Calculated properties

Formula & Space group & Functional & Computed band gap E$_{g}$ [eV] \\
\hline
Cs3Tl2Br5Cl2 & I4/mmm & HSE06 hybrid DFT & 0.00 \\